Simulation summary

Sr2CuO2Br [R-3m], Cu on Sr's site by DFT-HSE06 => acceptor ionization energy (-/0) 1.66 eV, E_CBM - E(-/0) 2.52 eV
Bi2GeSe4 [R-3m, No. 166], Vac(Se), Wyckoff 6c, x = 0, y = 0, z = 0.13 by r2SCAN+rVV10 with HSE06 band edges (remark: further charges may be stable) => E(0/2+) - E_VBM 0.67 eV, E_CBM - E(0/2+) 0.18 eV
BiMg2O2(PO4) [Pnma, No. 62], N(O), Wyckoff 4c, x = 0.26, y = 0.25, z = 0.31 by DFT-HSE06 => E(0/+) - E_VBM 1.09 eV, donor ionization energy (0/+) 3.99 eV, acceptor ionization energy (-/0) 2.38 eV, E_CBM - E(-/0) 2.70 eV
K2TeO3 [P-3], N on O's site by DFT-HSE06 => E(2+/3+) - E_VBM 0.98 eV, E_CBM - E(2+/3+) 3.78 eV, acceptor ionization energy (-/0) 2.63 eV, E_CBM - E(-/0) 2.13 eV
Ba3In2P4 [C2/c, No. 15], Vac(P), 8f lattice site located at 0.16, 0.09, 0.57 by r2SCAN+rVV10 with HSE06 band edges => acceptor ionization energy (-/0) 1.05 eV, E_CBM - E(-/0) 0.77 eV
HZO [Pc, No. 7], Mg(Hf)-La(Zr), compositionally ordered alloy by DFT-r2SCAN (remark: the host may rearrange around La_Zr–Mg_Hf(-1)) => E(3-/-) - E_VBM 0.84 eV
Rb2Se2 [P-62m, No. 189], N(Se), crystallographic site 2e, x/a = 0, y/b = 0, z/c = 0.3 by r2SCAN+rVV10 with HSE06 band edges (remark: further charges may be stable) => E(0/+) - E_VBM 0.93 eV, donor ionization energy (0/+) 0.95 eV
orthorhombic antimony triselenide [Pnma, No. 62], Al(Sb), Wyckoff 4c, x = 0.25, y = 0.25, z = 0.44 by r2SCAN+rVV10 with HSE06 band edges (remark: further charges may be stable; The perfect crystal gains by a distortion that a defect or a carrier set off in another calculation, so it is probably unstable at 0 K, and these numbers are for the undistorted form) => acceptor ionization energy (-/0) 0.86 eV, E_CBM - E(-/0) 0.03 eV, E(2-/-) - E_VBM 0.86 eV, E_CBM - E(2-/-) 0.03 eV